LaAgOS (P4/nmm); DFT (r2SCAN); elastic shear modulus: 38.0 GPa; Young's modulus: 98.3 GPa; Poisson's ratio ν: 0.29; density: 6.50 g/cm³; modulus of hydrostatic compression: 77.2 GPa; elastic anisotropy index Aᵁ: 0.40 [expt.: density 6.3 g/cm³ (directly measured, not from X-ray cell, measured density)]
P63/mcm Zr5Si3(10-10) on P63/m Si3N4(10-10); r²SCAN+rVV10 (remark: this method failed a lab check: work of separation); work of separation: 4.09 J/m2
trigonal Pr2GeI2 (P-3m1); r²SCAN+rVV10 shifted to the HSE06 gap (remark: 4f levels left out); calculated blueshift of the absorption onset from the bandgap: 0.26 eV; threshold energy for direct absorption of 10 per micrometer: 0.72 eV; direct-transition absorption coefficient α(589 nm): 30 per μm; ideal solar cell efficiency η (thickness L = 0.5 μm, direct absorption): 9.5 %
orthorhombic Sc3AlN4 (010) (Pmmn), 11.1 Å film; DFT (r2SCAN); E_surf: 1.2 J/m2
scheelite-type BaWO4 (I41/a); DFT (r2SCAN); hole polaron coupling constant α: 7.8; electron polaron coupling constant α: 5.5
Co3(BO3)(PO4) (Cm); r²SCAN+U; electron effective mass for density of states calculations: 34 m_e; effective conduction band density of states (300 K): 4.9e+21 cm⁻³; spacing of the two lowest conduction bands in the spin channel of the CBM: 0.00 eV; effective mass of holes: 14 m_e; effective hole mass for density of states calculations: 12 m_e; hole effective density of states (Nv) at 300 K: 9.8e+20 cm⁻³
orthorhombic La2Si4CN6 (Pnma), conduction-band electrons; r²SCAN+SOC; maximum S²σ/τ at 300 K: 6.8 ×10¹⁰ W/(m K² s); maximum S²σ/τ at 600 K: 15 ×10¹⁰ W/(m K² s); maximum S²σ/τ at 900 K: 20 ×10¹⁰ W/(m K² s)
Ni2CuSn (I4/mmm), +1% biaxial strain in the (001) plane; PBEsol+DMFT; largest paramagnetic-state d-shell local moment at long times: 0.067 μ_B; max. instantaneous d moment: 0.944 μ_B; mass enhancement m*/m: 1.320
tetragonal RbKCa2As2 (P4mm), on the lattice of RbKCa2P2; DD-RSH-CAM; calculated band gap: 2.5 eV
orthorhombic Ag5Pd5Sn2 (Pmm2), Pmm2 order with 17% unlike pairs; MACE-MPA-0 (machine-learned potential); energy relative to the Pmmm ordering with 67% unlike pairs: 9.863 meV per atom
orthorhombic Y6Pd2Al (Immm); DFT (r2SCAN); average atomic basin volume of yttrium from Bader analysis: 21.9 Å3; average atomic basin volume of palladium from Bader analysis: 32.3 Å3; average atomic basin volume of aluminum from Bader analysis: 42.4 Å3
rhombohedral GeTe, vanadium atom occupying a Ge lattice site, 1 in 16; DD-PBE0; net magnetic moment of the simulation cell (spin only): 3 μ_B; maximum site-projected spin moment: 2.500 μ_B
ZrP2O6F2, neutral O monovacancy in a sheet, 33-atom cell; hybrid DFT (HSE06) (remark: doubtful); E_vac − E_CBM: 3.3 eV
rhombohedral FeCrO3 (R32); r²SCAN+U; E_form: -2.0 eV/atom
tetragonal Co3PdNi2 (P4/mmm); EAM (force field); volume per atom: 12 Å³ per atom
orthorhombic K2GeAs2 (Ibam), As self-interstitial; hybrid DFT (HSE06); E(+/0) - E_VBM: 0.38 eV; E_CBM - E(+/0): 1.19 eV; E(0/-) - E_VBM: 0.81 eV; E_CBM - E(0/-): 0.77 eV